DFT results

CuSeF (C2/m) / r2SCAN+rVV10 / volume 15.8 Å³/atom
CsPbHoCl6 (P312) / r2SCAN+rVV10 (remark: 4f levels left out) / computed band gap 4.96 eV
MoSTe on WSe2 / r2SCAN+rVV10 with HSE06 band edges (remark: this method failed a lab check: barrier for holes) / hole barrier from the lower sheet into the upper -0.438 eV
Sr2Bi2O7 (Imma) / r2SCAN / mean Bader charge (Sr) 1.65 e / mean Bader charge (Bi) 2.62 e / mean Bader charge (O) -1.22 e
Mn2FeSnO6 (P1), 119Sn Mössbauer parameters / r2SCAN / isomer shift against CaSnO3 or SnO2 (Sn) 0.28 mm/s / quadrupole splitting (Sn) -0.36 mm/s / field gradient Vzz (Sn) 4.30 ×10²¹ V/m² / field gradient's asymmetry (Sn) 0.14
Ba2AgCuP2 (P-6m2) / HISS / volume 24.9 Å³/atom
Ce3NS3 (Pnma) / r2SCAN / magnetisation 0.21 T / spin polarisation at Fermi level 91 %
zircon-type PbThV2O8 (I-4m2) / r2SCAN shifted to the HSE06 gap / refractive index at 589 nm (across c) 2.15 / refractive index at 589 nm (along c) 2.35
Na2Mg3F8 (C2/m), (100) surface / r2SCAN / surface ionization energy 7.20 eV
Ag4Ni3Sb2O10 (C2/m), T = 300 K / r2SCAN+U / lattice thermal conductivity 14 W/(m K) / isotopically pure lattice thermal conductivity 14 W/(m K) / lattice thermal conductivity in 100 nm grains 7.3 W/(m K) / lattice thermal diffusivity 5.6 mm²/s / isochoric heat capacity 2.44 MJ/(m³ K) / heat capacity weighted anharmonic linewidth percent of frequency 1.3
BaLa2PdO5 (P4/mbm), (100) surface, ending in La over 2 O, from the bulk band edges / HSE06 / surface electron affinity -1.70 eV
Ra3SrSn2O6 (P-3m1) / r2SCAN / energy above hull 0.0 meV/atom / cohesive energy 4.89 eV/atom / density 7.21 g/cm³ / formation energy with spin-orbit coupling -2.409 eV/atom
Sr2Cu3O5 (Cmmm) / Boltzmann equation in the hybrid HSE06 (remark: without scattering by spins) / ratio of the best direction's lattice thermal conductivity to the worst's at 300 K by the Boltzmann equation in HSE06 2.00 / lattice thermal conductivity in its worst direction at 300 K by the Boltzmann equation in HSE06 4.45 W/(m K) / mean lattice thermal conductivity in HSE06 at 300 K 6.45 W/(m K)
RbCe2Cl6 (C2/c) / r2SCAN+U / formation energy -2.56 eV/atom
BaMg2Zn2 (I4/mmm) / r2SCAN / states at the Fermi level 0.69 per eV per atom
PrOBr (praseodymium oxybromide) (P4/nmm) / r2SCAN+rVV10 / isochoric specific heat at 298 K 0.280 J/(g K)
TlMn4O8 (Cm) / r2SCAN / volume 10.9 Å³/atom
KNaAg2C4N4 (P2/m), at 2 GPa / PET-OMat-S (machine-learned potential) / lowest optical phonon at the zone centre (negative if imaginary) 27.84 cm⁻¹
V2MoSe6 (P63/mmc) / r2SCAN+rVV10 / volume 20.6 Å³/atom
Ba2CaAg2 (P4/mbm), neutral Ca vacancy defect, Ca-rich / r2SCAN / unrelaxed formation energy 0.93 eV
MgZr3N (Pmmm) / PBEsol (remark: without LO-TO splitting) / highest zone-center phonon 584 cm-1
Cu2MoTe4 (I-42m) / r2SCAN+rVV10 / hole mass (in the ab plane) 0.50 m_e / hole mass (along c) 1.5 m_e
Cs2UO2Cl4 (C2/m) / r2SCAN+rVV10 / bulk modulus 19 GPa
monoclinic hafnium oxide (P21/c), Sn–La complex (Sn_Hf–La_Hf) / HSE06 (remark: the host may rearrange around La_Hf–Sn_Hf(+1)) / net spin moment (charge +1) 2 μB
Ba2SrS3 (P-3m1), electrons / r2SCAN+SOC / Seebeck coefficient at 300 K (doping 1e+18 per cm³) -503 μV/K / Seebeck coefficient at 300 K (doping 1e+19 per cm³) -307 μV/K / Seebeck coefficient at 300 K (doping 1e+20 per cm³) -130 μV/K / Seebeck coefficient at 300 K (doping 1e+21 per cm³) -32 μV/K
MgO (magnesium oxide), +1.6% axial strain in the [110] direction / r2SCAN / lowest optical phonon at the zone centre (negative if imaginary) 374.3 cm⁻¹
Sr5P3H (P63/mcm) / HSE06 / computed band gap 1.46 eV
Dy2PdGe (P21/m) / r2SCAN / shear modulus 44.1 GPa / Young's modulus 114 GPa
ordered ScPd2Ga0.5Al0.5 (P-3m1) / r2SCAN / quadrupole coupling size (Ga) 40.3 MHz / highest NQR line (Ga) 20.2 MHz / field gradient Vzz (Al) 3.42 ×10²¹ V/m² / field gradient's asymmetry (Al) 0.00 / quadrupole coupling size (Al) 12.1 MHz / highest NQR line (Al) 3.64 MHz
Fe5Ga3 (Cmmm) / r2SCAN / electrons per atom (filled shells, Fe 3d) 6.7 / band centre from the Fermi level (filled shells, Fe 3d) -2.94 eV / electrons per atom (filled shells, Ga 4s) 1.2 / band centre from the Fermi level (filled shells, Ga 4s) -7.61 eV / electrons per atom (filled shells, Ga 4p) 2.6 / band centre from the Fermi level (filled shells, Ga 4p) -4.33 eV
orthorhombic lead hafnate (Pbam) / SCAN / formation energy -2.70 eV/atom
Ba4AsP2 (I-42d) / r2SCAN+rVV10 / magnetic moment 0.10 μB/atom